Computed values

lanthanum fluoroselenide (LaSeF) [P-6m2] | DFT (r2SCAN) | strongest infrared line 304 cm-1 | strongest infrared line's intensity 559 km/mol | total infrared intensity 1161 km/mol | highest polar longitudinal frequency 373 cm-1
Ta29AsN50 [Amm2] | DFT (r2SCAN) | net magnetic moment 0.00 μB per atom
PbS(111) grown on Bi2Te2S(0001) | r²SCAN+rVV10 | work of separation 0.30 J/m² | shortest distance across 3.53 Å
La2Ni2Ag3 [C2/m] | DFT (r2SCAN) | quadrupole coupling size (Ni) 23.9 MHz | highest NQR line (Ni) 12.3 MHz
In2Ga [C2/m] | DFT (r2SCAN) | states at the Fermi level 0.38 per eV per atom
Ru4Al3Si [Pmmm] | HISS+SOC | computed band gap 0.00 eV
Nb3W2 [I4/mmm] | DFT (PBEsol) | density of states within about 0.2 eV of the Fermi level 0.784 states/eV per atom | shear modulus (Hill average) 71.13 GPa | Young's modulus (Hill average) 193.7 GPa | elastic constant C11 376.3 GPa | elastic constant C12 159.3 GPa | elastic constant C13 164.9 GPa
Au8Zn3In2 [Cmmm] | DFT (r2SCAN) | field gradient Vzz (In) -9.30 ×10²¹ V/m² | field gradient's asymmetry (In) 0.56 | quadrupole coupling size (In) 174 MHz | highest NQR line (In) 28.2 MHz